1. tetragonal La₂Cu₄GeP₃ (space group P-4m2): LDA density of states within about 0.4 eV of the Fermi level 0.178 states/eV per atom
2. orthorhombic Na₄LiVCl₈ (space group Cmmm): r2SCAN + SOC orbital moments (spins along a, V) -0.037 μB, orbital moments (spins along c, V) -0.038 μB
3. triclinic Au₄SiSb (space group P-1): r²SCAN states at Fermi level with spin-orbit coupling 0.28 per eV per atom
4. orthorhombic MnPd₂Cu₂Au (space group Pmc2₁): r²SCAN mean Bader charge (Mn) 0.91 e, mean Bader charge (Pd) -0.35 e, mean Bader charge (Cu) 0.21 e, mean Bader charge (Au) -0.62 e
5. orthorhombic ordered Mg₀.₅Cd₀.₂₅Zn₀.₂₅O (space group Pmmm): r²SCAN lowest optical phonon at the zone centre (negative if imaginary) 126.8 cm⁻¹, mean electronic relative permittivity 4.085, long-wavelength refractive index (mean over directions) 2.021
6. tetragonal LaCo₂B₂(101) slab (space group I4/mmm), outermost layer B, subsurface Co: r²SCAN outer atoms move out from slab middle (B) -0.13 Å
7. monoclinic copper(II) selenite (CuSeO₃) (space group C2/m): HSE06 theoretical band gap 3.1 eV [experiment: CuSeO3 (phase not stated): band gap 3.9 eV]
8. Pm-3m ScF3(110) on R3c BiFeO3(11-20): r2SCAN+rVV10 work of separation 1.83 J/m², shortest distance across 1.97 Å, interface dipole 1.02 eV
9. rhombohedral Sc₃Zn₇Ga₂ (space group R-3m): r²SCAN magnetic moment 0.0 μB/atom
10. Y3Zn4Sn4 (space group Immm): r²SCAN colour CIELAB (L*) 77, colour CIELAB (a*) 2, colour CIELAB (b*) 0.00, colour CIELAB (C*) 2
11. monoclinic RbMgFe₂Cl₈ (space group C2/m): r2SCAN+U+rVV10 formation energy -1.5 eV/atom
12. rhombohedral Sc₄Ni₂Pd (space group R-3m): r²SCAN elastic constant (C11) 139 GPa, elastic constant (C12) 75.2 GPa, elastic constant (C13) 71.3 GPa, elastic constant (C33) 130 GPa, elastic constant (C44) 52.6 GPa, elastic constant (C14) 15.8 GPa
13. ZrPd8In2 (space group C2/m): r²SCAN plasma frequency 3.54 eV, rms Fermi velocity 4.13 ×10⁵ m/s, resistivity times mean free path 17.9 ×10⁻¹⁶ Ω m², lowest plasma frequency 3.22 eV, highest plasma frequency 3.76 eV, resistivity times mean free path along best axis 15.8 ×10⁻¹⁶ Ω m²
14. full-Heusler ScNi₂In: r²SCAN superconducting temperature at other mu star (0.10) 0.15 K, superconducting temperature at other mu star (0.16) 0.00 K
15. tetragonal CrTiN₂(105) slab (space group I4₁/amd): r²SCAN work function 3.3 eV
16. orthorhombic CdBeSe₂ (space group Pmn2₁): r²SCAN powder d 12.5 pm/V, largest d with pump and harmonic polarised alike 20.7 pm/V, Miller ratio 0.092 pm/V